DFT results

Formula; Symmetry; Method; Cell volume per atom [Å³ per atom]
Na5CoO2Se; No. 123; DFT (r2SCAN); 19.1